DFT results

At the r2SCAN+rVV10 level, NaU2Br6 (space group P-3) shows a magnetization M of 0.78 Bohr magnetons per atom.
According to DFT-r2SCAN, PdNa2H2 (space group No. 139) has an electrical resistivity at 300 K of 36.6 micro-ohm cm.